Calculated properties

Calculations on ε-InNi with isotropic Eliashberg theory in r2SCAN yield a superconducting Tc within the isotropic approximation to Eliashberg theory of 0.0 K.
With isotropic Eliashberg theory in r2SCAN, we obtain for La6YCd intermetallic (space group R32, no. 155) (spin-orbit: if heavy) a superconducting Tc within the isotropic approximation to Eliashberg theory of 9.0 K.
With isotropic Eliashberg theory in r2SCAN, we obtain for La2Rh3PdGe4 (lanthanum rhodium palladium germanide) (space group P-4m2, no. 115) a superconducting Tc within the isotropic approximation to Eliashberg theory of 6.4 K.
Calculations on HfTiN2 (hafnium titanium nitride) (space group I4_1/amd, no. 141) (spin-orbit: if heavy) with Eliashberg theory (on r2SCAN's linear response, with PBEsol's spin-orbit correction) yield a superconducting Tc within the isotropic approximation to Eliashberg theory of 15.2 K, an anisotropic Migdal–Eliashberg critical temperature Tc (r²SCAN, SOC-corrected where applicable) of 15.5 K, a λ of 0.98, an Allen-Dynes logarithmic average frequency ωln (r2SCAN, any SOC correction included) of 23.8 meV, a Sommerfeld coefficient γ (r2SCAN, SOC-corrected where applicable) of 7.10 mJ/(mol K²) and a clean-limit London penetration depth (r2SCAN, with any spin-orbit correction) of 38 nm.